Computed values

Calculations on AlNiBi₂O₆ in R3, No. 146 with r²SCAN+U yield a nearest-neighbour bond length d(Al–O) of 1.87 angstrom, a nearest-neighbour bond length d(Ni–O) of 2.04 angstrom and a nearest-neighbour bond length d(Bi–O) of 2.26 angstrom. Calculations on CuHfSi₂ in P4/nmm, No. 129 with r2SCAN yield a V/N of 15.1 Å3/atom. With r²SCAN with HSE06 band edges, we obtain for a vacancy on the O sublattice in MgSiO₃ in Pbca, No. 61 (Wyckoff position 8c at (0.17, 0.2, 0.72), growth conditions giving the defect its lowest formation energy) (remark: further charges may be stable) an E_form at the VBM (q = +2) of -5.19 eV and an E_form at the VBM (q = 0) of 1.42 eV. Calculations on Cu₂AgPS₄ in Pmn2₁, No. 31 with r2SCAN (remark: signs depend on the cell's orientation) yield a d33 (SHG) of -21.2 pm/V, a d32 (SHG) of 15.2 pm/V and a d31 (SHG) of 7.99 pm/V. Calculations on Ga₃Co₂Y in P6/mmm, No. 191 with r2SCAN yield an avg. Bader vol. (Y) of 15.7 Å^3, an avg. Bader vol. (Co) of 14.4 Å^3 and an avg. Bader vol. (Ga) of 16.2 Å^3. Calculations on Ga₂PdSc₂ in P4/mbm, No. 127 with LDA yield a density of electronic states g(E) within roughly 0.2 eV on either side of the Fermi level of 0.652 states/eV per atom. Calculations on a Ge substitutional on P in Al₆N₅P in P31m, No. 157 (1 of 6 replaced) with GAM yield a total magnetization of the cell of 0.999 μB and a largest on-site spin moment of 0.300 μB. With r²SCAN+rVV10 with HSE06 band edges, we obtain for As on Se's site in Rb2Se2 in P-62m (site 4h at 1/3 2/3 0.2) a transition level ε(+1/0) measured from the VBM of 0.54 eV, a transition level ε(+1/0) measured down from the CBM of 1.33 eV, a transition level ε(0/-1) measured from the VBM of 1.81 eV and a transition level ε(0/-1) measured down from the CBM of 0.07 eV. Calculations on BaCaGa2Si2 in P63/mmc with r2SCAN yield a CIELAB lightness L* of 70, an a* (CIELAB colour) of -2, a b* value of -3 and a C* (CIELAB color) of 3. Calculations on a C substitutional on N (site 8 of 8) in MoW₅Ta₂N₈ in P1, No. 1 (1 of 16 replaced) with r²SCAN+SOC (remark: doubtful: the cells may differ in a second way, such as a distortion that only some of them made, so their differences needn't come from the stated change) yield a density of electronic states g(E) within roughly 0.4 eV on either side of the Fermi level of 0.405 states/eV per atom. With r2SCAN, we obtain for Rh₆Nb₂B in Fm3̄m, No. 225 a 400–700 nm absorption cross section per volume of a sphere in water in the small-particle limit of 5.2 μm²/μm³ and a 700–1350 nm absorption cross section per volume of a sphere in water in the small-particle limit of 3.2 μm²/μm³. With r²SCAN + spin-orbit coupling, we obtain for Ag₃K₃As₂ in R3̄m, No. 166 an undoped electrical conductivity over relaxation time at 600 K of 2.3e-05 ×10¹⁸ per Ω m s and an undoped electrical conductivity over relaxation time at 900 K of 0.0030 ×10¹⁸ per Ω m s.